{"compound": "GeMoO4", "space_group": "C2/m, #12", "system": "temperature: 300", "method": "r2SCAN", "r2SCAN BTE 4ph share of heat-carrying phonon scattering at room temperature [%]": 2.6, "thermal-conductivity-weighted median phonon mean free path at room temperature from r2SCAN BTE calculations [nm]": 71.3}